crystal, space group, case, functional, thermoelectric power at 300 K and a carrier density of 1e+18 cm⁻³ [μV/K], thermoelectric power at 300 K and a carrier density of 1e+19 cm⁻³ [μV/K], thermoelectric power at 300 K and a carrier density of 1e+20 cm⁻³ [μV/K], thermoelectric power at 300 K and a carrier density of 1e+21 cm⁻³ [μV/K]
NbAs2 (niobium diarsenide), C2/m, electron carriers, HSE06 + spin-orbit coupling, -6, -17, -68, -24